Ni3Mn(PO4)4 in #6 by r²SCAN+U → electron occupation of the 2p subshell per oxygen atom 5.0, band center ε_2p − EF of occupied O states -3.52 eV